First-principles data

Compound  Symmetry  Case  Method  Result
NaC2O2  P2_1/c  N at the O position (4-fold site), with 6.25% nitrogen  TM  cell spin magnetic moment 1 μB; max. atomic spin moment ms 0.395 μB
Rb2AgCl2F2  I4/mmm  -  DFT-r2SCAN  Rb-site Vzz 2.44 ×10²¹ V/m²; rubidium electric field gradient (EFG) asymmetry parameter 0.00; unsigned quadrupole coupling constant (QCC) of Rb 7.87 MHz; highest zero-field quadrupole resonance frequency of the Rb nuclei 3.94 MHz; Ag-site Vzz 4.30 ×10²¹ V/m²; silver electric field gradient (EFG) asymmetry parameter 0.00